Calculated properties

* F6ReSn (R-3, No. 148), lattice fixed to that of PbReF6: DFT-LDA largest single-site spin moment (m_max) 2.427 μB